Crystal & Symmetry & System & Functional & Result \\
\hline
Y3IrIn3Si2 & P-62m & - & DFT-r2SCAN & electronic density of states N(E$_{F}$) with SO coupling 0.23 per eV per atom \\
Cs$_{8}$CmO$_{6}$ & #2 & - & r2SCAN+rVV10 & calculated smallest valence-to-conduction band separation at the same k-point 0.76 eV \\
K6BrF5 & C2/m & - & r2SCAN shifted to the HSE06 gap & refractive index extrapolated to infinite wavelength 1.45; optical permittivity ε$_{opt}$ 2.11; refractive index at 589 nm 1.46; long-wavelength Δn 0.002; optical anisotropy Δn (589 nm) 0.003; Abbe value 65 \\
zinc selenogallate (ZnGa$_{2}$Se$_{4}$) & #111 & point defect Se$_{\mathrm{Zn}}$ & DFT-HSE06 & transition level ε(1−/2−) measured from the VBM 1.97 eV; transition level ε(1−/2−) measured down from the CBM 0.20 eV \\